Simulation summary

With r²SCAN+rVV10, we obtain for KAsS2 [R-3] a K0 of 17 GPa.
Calculations on Cs3Sb3Sn [Cm] with DFT-HSE06 yield a calculated direct gap Eg^dir of 0.22 eV, a calculated band gap with SOC of 0.16 eV and a calculated minimum direct band gap with spin-orbit coupling of 0.16 eV.